Computed values

crystal & space group & functional & four-phonon scattering fraction for heat-carrying modes at 300 K from the Boltzmann transport equation with r2SCAN+U [%] \\
\hline
quadruple perovskite LaCu$_3$Cr$_4$O$_{12}$ & - & r²SCAN+U & 2.2 \\
monoclinic Sr$_4$Cu$_2$O$_7$ & P2$_1$/c, #14 & r²SCAN+U & 7.1 \\